DFT results

r²SCAN with HSE06's shift predicts that a-Ge13S10Se47Te30 (remark: a learned potential made the glass) has a n(1550 nm) of 3.316.
r²SCAN with HSE06's shift gives a-As12S48Se40 (remark: a learned potential made the glass) a n(1550 nm) of 2.452.